Computed values

formula; symmetry; method; adsorption energy of H by a learned potential, which relaxed the structure [eV]; adsorption energy of S by a learned potential, which relaxed the structure [eV]; adsorption energy of H less that of S by a learned potential, which relaxed the structure [eV]
Pd6SiTe2(10-10) surface; P-62m; PET-MAD, on a structure that it relaxed and DFT didn't; -0.21; -0.74; 0.54